* ZrFeRu2C (space group P4/mmm): r2SCAN imaginary part of the interband dielectric function at 3 eV 29, imaginary part of the interband dielectric function at 5 eV 10
* Bi5Mn7O18 (space group P-1): r2SCAN modulus of rigidity (G) 55 GPa, E-modulus 144 GPa